First-principles data

At the HSE06 level, Ga on Al's site next to Zr on Al's site in wurtzite AlN (P63mc) (remark: another spin is within 0.1 eV) shows a net spin magnetic moment ms at defect charge -1 of 0 μ_B.